| crystal | space group | case | functional | remark | result |
|---|---|---|---|---|---|
| ZnGa2O4(001) (spinel type)–Sn(100) interface | - | - | r²SCAN+rVV10 | this method failed a lab check: a work of adhesion's change between two substrates | work of separation 0.73 J m⁻²; adhesion work (no more than twice the surface energy of the metal) 0.73 J m⁻²; contact angle 77 ° |
| Fm-3m K2SiF6(110) on F-43m GaAs(110) | - | - | r²SCAN+rVV10 with HSE06 band edges | - | valence-band offset (K2SiF6 minus GaAs) -6.11 eV; conduction-band offset (K2SiF6 minus GaAs) 2.79 eV |
| CsPuGeS3 | P2_1/m, no. 11 | - | r²SCAN+rVV10 | - | ΔE_hull 82 meV atom⁻¹; cohesive energy Ec 4.36 eV per atom; mass per unit volume 4.97 g cm⁻³; SOC-corrected formation energy -1.379 eV per atom |
| LaYS3 (lanthanum yttrium sulfide) | Pnma, no. 62 | at 300 kelvin | r²SCAN+rVV10 | - | median heat-carrier MFP 8.7 nm; median group velocity of heat-carrying phonons 2.0 km/s; median τ of heat-carrying phonons 4.5 ps |
| a-(Ta2O5)0.54(Nb2O5)0.46 | - | - | r²SCAN+rVV10 | a learned potential made the glass; the cells have voids | average Z*(Nb) 6.12 e; average Z*(O) -2.47 e; average Z*(Ta) 6.25 e |
| CaBiTi(PO4)3 | R3c, no. 161 | - | r²SCAN with spin–orbit coupling | - | SOC-corrected r2SCAN band gap 1.83 eV |
| AlAsSe4 | C2/c | - | r²SCAN+rVV10 | - | compression modulus 14 GPa |
| K4MgBr6 (potassium magnesium bromide) | R-3c, no. 167 | - | r²SCAN+rVV10 | - | Mg–Br nearest-neighbor distance 2.70 Å; K–Br nearest-neighbor distance 3.19 Å |
| Mn3P (manganese phosphide) | I4/mmm, no. 139 | - | DFT-r2SCAN | - | E_form -0.25 eV per atom |
| Y4GaCTe | Cmcm, no. 63 | - | DFT-r2SCAN | - | Fermi-level density of states 0.56 per eV per atom |
| AgNbS3 | Cmcm | holes | HSE06 with spin–orbit coupling | - | peak τ-scaled power factor σS²/τ at 300 K 3.9 ×10¹⁰ W/(m K² s); peak τ-scaled power factor σS²/τ at 600 K 11 ×10¹⁰ W/(m K² s); peak τ-scaled power factor σS²/τ at 900 K 23 ×10¹⁰ W/(m K² s) |
| Ag2Al2SeS3 | C2 | - | DFT-r2SCAN | - | one-dimensional rms displacement of Ag atoms at 298 K 0.170 Å; one-dimensional rms displacement of Al atoms at 298 K 0.104 Å; one-dimensional rms displacement of Se atoms at 298 K 0.116 Å; one-dimensional rms displacement of S atoms at 298 K 0.114 Å |